When BaPbS2 [P2_1/c, monoclinic] is calculated with DFT-PBE, the cell volume (Z = 4) is 504.8 Å³.

We ran PET-OMAD-S (machine-learned potential) on HfTeH2 [R3m, rhombohedral] and found that its unit cell volume (hexagonal axes, 12 atoms) is 158.9 Å³ and its volume per atom is 13.24 Å³.

We ran r²SCAN+rVV10 on C4H5AgN4O3 [P2_1, monoclinic] and found that its volume of the unit cell is 673.9 Å³ and its number of formula units Z is 4.

When SiGe15 [P3m1, trigonal] is calculated with GFN1-xTB (tight binding), the unit cell volume is 387.5 Å³ and the number of formula units Z is 1.

When Pd3InSn2 [Cmcm, orthorhombic] is calculated with DFT-r2SCAN, the unit cell volume (24 atoms) is 483.3 Å³ and the volume per atom is 20.14 Å³.

We ran DFT-PBEsol on Zr3Sb [Pm-3m, cubic] and found that its cell volume is 85.16 Å³ and its number of formula units Z is 1.

When AuZn [P-6m2, hexagonal] is calculated with PET-OMAD-S (machine-learned potential), the volume of the conventional unit cell (2 atoms) is 35.89 Å³.

We ran BEEF-vdW on Zr2SSe2Te [P3m1, trigonal] and found that its unit cell volume is 172.1 Å³ and its number of formula units Z is 1.

When SrAgGe [R32, rhombohedral] is calculated with DFT-r2SCAN, the conventional cell volume (hexagonal axes) is 665.8 Å³ and the number of atoms in the cell is 27.

When Ta4Ti2C3 [P3m1, trigonal] is calculated with PET-OMAD-S (machine-learned potential), the unit cell volume (9 atoms) is 119.9 Å³.

When Li2MgPbGe2 [R3m, rhombohedral] is calculated with DFT-PBE, the unit-cell volume (hexagonal axes, Z = 3) is 406.4 Å³.

We ran DFT-r2SCAN on BeSiN2 [P-4m2, tetragonal] and found that its volume of the unit cell is 33.12 Å³ and its number of formula units Z is 1.

When orthorhombic OsB2 [Pmmn] is calculated with vdW-DF2, the conventional cell volume is 58.32 Å³, the number of formula units Z is 2 and the volume per atom is 9.720 Å³.

We ran DFT-r2SCAN on WC-type VN and found that its conventional cell volume (Z = 1) is 16.96 Å³ and its volume per atom is 8.480 Å³.

We ran r²SCAN+rVV10 on Pt3S2 [Pnnm, orthorhombic] and found that its cell volume (10 atoms) is 166.2 Å³.

When CsZnBr3 [Pnma, orthorhombic] is calculated with r²SCAN+rVV10, the unit cell volume (20 atoms) is 665.0 Å³.

When BaGe3O4 [P-62c] is calculated with MACE-MPA-0 (machine-learned potential), the unit cell volume is 299.4 Å³ and the number of atoms in the cell is 16.

We ran DFT-r2SCAN on NpFe2Ge2 [C2/m, monoclinic] and found that its conventional cell volume is 172.3 Å³ and its number of atoms in the cell is 10.

When Ge5F12 [P2_1/c, monoclinic] is calculated with DFT-r2SCAN, the unit-cell volume (34 atoms) is 512.0 Å³.

We ran DFT-PBEsol on Cs2Cu3Se3 [Cm, monoclinic] and found that its unit cell volume (16 atoms) is 464.6 Å³.

When VWNi6 [P4/mmm, tetragonal] is calculated with DFT-r2SCAN, the volume of the unit cell is 89.68 Å³ and the number of atoms in the cell is 8.

We ran r²SCAN+rVV10 on Ag2TeO2 [P-1, triclinic] and found that its unit cell volume is 329.4 Å³ and its number of formula units Z is 4.

When LiFeBr2I2 [C2, monoclinic] is calculated with DFT-HSE06, the volume of the conventional unit cell is 473.3 Å³ and the number of atoms in the cell is 12.

We ran DFT-r2SCAN on TiMnNiAl [F-43m] and found that its unit cell volume is 198.9 Å³, its number of formula units Z is 4 and its volume per atom is 12.43 Å³.

When Ag3TeO3F3 [R3] is calculated with r²SCAN-L, the cell volume (hexagonal axes, Z = 3) is 427.3 Å³ and the volume per atom is 14.24 Å³.

When Ge5As5P24 [P-1, triclinic] is calculated with r²SCAN+rVV10, the volume of the unit cell (Z = 2) is 1472 Å³.

When ZnSbCl7 [C2/c, monoclinic] is calculated with r²SCAN+rVV10, the cell volume (Z = 8) is 1878 Å³.

We ran DFT-HSE06 on Fr2Na3Br5 [C2/m, monoclinic] and found that its conventional cell volume (Z = 2) is 738.1 Å³ and its volume per atom is 36.90 Å³.

When Re2Ag [Cmmm] is calculated with DFT-r2SCAN, the conventional cell volume is 182.4 Å³ and the number of formula units Z is 4.

We ran r²SCAN+D3(BJ) on Os3O6BrCl5 [Fmm2, orthorhombic] and found that its unit-cell volume (Z = 4) is 1157 Å³.

When SrCdI4 [C2/m, monoclinic] is calculated with r²SCAN+rVV10, the volume of the conventional unit cell is 487.0 Å³, the number of atoms in the cell is 12 and the volume per atom is 40.58 Å³.

We ran r²SCAN+rVV10 on CuPtSe2 [C2/m, monoclinic] and found that its unit cell volume (Z = 4) is 305.1 Å³ and its volume per atom is 19.07 Å³.